DFT results

Zn₂AlPN₄ (I4̄) was studied in PET-OMAD-S (machine-learned potential), where its volume of the conventional unit cell (Z = 2) equals 165.9 Å³.
Within BLYP, RuAgCo₂Al₄ (I4/mmm) is found to have a unit cell volume (16 atoms) of 222.1 Å³ and a volume per atom of 13.88 Å³.
Within DFT (PBEsol), SnGe₄C (Cm) is found to have a cell volume V of 243.0 Å³, a number of formula units Z of 2 and a volume per atom of 20.25 Å³.
Within WC, NaBaAgSnS₄ (I4̄) is found to have a unit cell volume of 400.5 Å³ and a number of atoms in the cell of 16.
Cr₅NiSe₈ (P2/m) was studied in PET-OMat-S (machine-learned potential), where its volume of the conventional unit cell equals 269.1 Å³ and its number of atoms in the cell equals 14.
Rb2PbSn2Se4 (C2/m) was studied in r2SCAN+rVV10, where its unit cell volume (18 atoms) equals 573.7 Å³ and its volume per atom equals 31.87 Å³.
SrAl₂Si₂ (P3̄m1) was studied in TPSS, where its conventional cell volume equals 112.9 Å³, its number of atoms in the cell equals 5 and its volume per atom equals 22.59 Å³.
CaZnAs₄ (F222) was studied in DFT (r2SCAN), where its cell volume V (24 atoms) equals 612.7 Å³ and its volume per atom equals 25.53 Å³.
BaSrFe₄O₈ (P3̄1m) was studied in DFT (r2SCAN) (remark: not the ground state), where its cell volume equals 211.4 Å³, its number of formula units Z equals 1 and its volume per atom equals 15.10 Å³.
Within DFT (r2SCAN), BeZn₃Se₄ (P4̄3m) is found to have a unit cell volume of 170.0 Å³, a number of formula units Z of 1 and a volume per atom of 21.25 Å³.
Within DFT (r2SCAN), NbPd₄Al₅ (P4/mmm) is found to have a volume of the unit cell (Z = 1) of 146.9 Å³.
RbRuHgAs (P4/nmm) was studied in DFT (PBEsol), where its unit cell volume (Z = 2) equals 207.0 Å³.
Within DFT (r2SCAN), CsC₈ (P6/mmm) is found to have a unit cell volume (9 atoms) of 128.3 Å³ and a volume per atom of 14.26 Å³.
Within r2SCAN+U, CoPdZrO6 (P21) is found to have a cell volume V (Z = 8) of 730.8 Å³.
Within r2SCAN+rVV10, BeInF₃ (Pbcm) is found to have a cell volume of 279.0 Å³ and a number of formula units Z of 4.
Within r2SCAN+D4, I-Cu₂WS₄ (I4̄2m) is found to have a volume of the conventional unit cell (14 atoms) of 297.1 Å³.